Simulation summary

| compound | symmetry | functional | result |
|---|---|---|---|
| YInGe2O7 | C2 | DFT (LDA) | unit cell volume 288.4 Å³; number of atoms in the cell 22 |
| Ta2VC3 | Immm | SevenNet-0 (machine-learned potential) | volume of the unit cell (Z = 2) 127.1 Å³; volume per atom 10.59 Å³ |
| MgTa2S6 | C2/m | MACE-MPA-0 (machine-learned potential) | unit cell volume (18 atoms) 481.0 Å³ |
| hexagonal close-packed Pd | - | DFT-r2SCAN | volume of the conventional unit cell (2 atoms) 30.10 Å³ |
| CaLa2SnO6 | R3 | MACE-MPA-0 (machine-learned potential) | volume of the unit cell (hexagonal axes, Z = 3) 456.5 Å³; volume per atom 15.22 Å³ |
| rutile NbO2 | P42/mnm | CHGNet 0.3.0 (machine-learned potential) | cell volume V 73.48 Å³; number of formula units Z 2 |
| VC7S2 | P3 | DFT-r2SCAN | unit cell volume 499.6 Å³; number of formula units Z 4; volume per atom 12.49 Å³ |
| MgCd | Pmma | DFT-r2SCAN | unit cell volume 83.52 Å³; number of atoms in the cell 4 |
| RaAl2Ge2 | I4/mmm | DFT-r2SCAN | volume of the conventional unit cell (10 atoms) 247.6 Å³ |
| La2FeAlO6 | R-3 | r2SCAN+U | unit-cell volume (hexagonal axes) 347.1 Å³; number of formula units Z 3 |
| AgTi4 | I4/mmm | vdW-DF3-opt1 | unit cell volume (Z = 2) 166.1 Å³; volume per atom 16.61 Å³ |
| MgWRu2 | Fm-3m | DFT-r2SCAN | volume of the unit cell (Z = 4) 232.0 Å³ |
| Sc2TeSe | R-3m | DFT-PBEsol | unit cell volume (hexagonal axes) 263.6 Å³; number of formula units Z 3 |
| VTa5C6 | P-3m1 | DFT-PBEsol | cell volume V 127.2 Å³; number of atoms in the cell 12 |
| Sr2SeO | P4/mmm | WC | unit cell volume (4 atoms) 96.99 Å³ |
| CrB-type NiB | - | AM05 | volume of the conventional unit cell 62.48 Å³; number of atoms in the cell 8 |
| Mg2ZnCd2S2Te3 | Cm | DFT-PBEsol | volume of the unit cell 561.5 Å³; number of formula units Z 2; volume per atom 28.07 Å³ |
| LaTiNi2Zn | I-4m2 | SevenNet-l3i5 (machine-learned potential) | cell volume (Z = 2) 175.7 Å³ |
| In4Hf3O12 | R3 | DFT-r2SCAN | unit cell volume (hexagonal axes) 694.8 Å³; number of atoms in the cell 57 |
| Y4SiGeS2 | I-4m2 | DFT-PBEsol | conventional cell volume (16 atoms) 357.6 Å³ |
| SrPbYTaO6 | P42/n | DFT-r2SCAN | unit-cell volume (40 atoms) 571.6 Å³ |
| Li2Ga2Se3S | C2 | WC | volume of the conventional unit cell 359.3 Å³; number of formula units Z 2 |
| NbWGeSi3 | Amm2 | DFT-PBE | unit cell volume (12 atoms) 175.9 Å³ |
| CsK2P | Fm-3m | r2SCAN+rVV10 | volume of the unit cell (Z = 4) 519.7 Å³ |
| Ni2CuIn | I4/mmm | r2SCAN+rVV10 | unit cell volume (Z = 2) 102.0 Å³; volume per atom 12.75 Å³ |
| NaCl-type SnSe | - | DFT-r2SCAN | conventional cell volume 217.7 Å³; number of formula units Z 4; volume per atom 27.21 Å³ |
| Pd7InBi2Te2 | I4/mmm | DFT-r2SCAN | unit-cell volume 509.0 Å³; number of atoms in the cell 24 |
| Sn2BiNbO6 | R3 | r2SCAN+rVV10 | unit cell volume (hexagonal axes) 525.9 Å³; number of formula units Z 3 |
| Sc2Ru4GaZn | P4/mmm | vdW-DF2 | unit cell volume (8 atoms) 130.0 Å³ |
| La2Mo3O12 | C2/c | DFT-HSE06 | volume of the conventional unit cell 1043 Å³; number of atoms in the cell 68 |
| Zn2SeTe | Pmmm | DFT-PBE | cell volume V 86.49 Å³; number of formula units Z 1 |
| VB | I41/amd | MACE-MPA-0 (machine-learned potential) | volume of the conventional unit cell (16 atoms) 145.2 Å³; volume per atom 9.078 Å³ |